First-principles data

Within r²SCAN+rVV10, Li₃RaSb₂ [C2/m] is found to have an energy spacing of the two uppermost valence bands of 0.17 eV.